Calculated properties

compound; functional; dopant supersaturation [eV]
diamond (C) crystal grown at a temperature of 1700 °C with 10^19 beryllium atoms per cubic centimeter; our DFT code (r2SCAN); 3.31
GaAs, doped with 10^18.7 cm⁻³ Zn, grown at 800 °C with anion share 0.3; HSE (33% exact exchange) defect and phase energies with PBEsol corrections in mass action; -0.470
solid solution of 30 mol% AlAs in GaAs, Be-doped at a level of 10^19.75 cm⁻³, after growth at 900 °C with anion share 0.6; VASP (PBEsol with hybrid band edges); -0.103
lithium-doped MgTe containing 50 mol% ZnTe, with a dopant concentration of 10^18.5 cm⁻³, after growth in 10^−1 bar of hydrogen at 1000 °C and anion share 1 followed by annealing at 500 °C; VASP (PBEsol with hybrid band edges); -0.540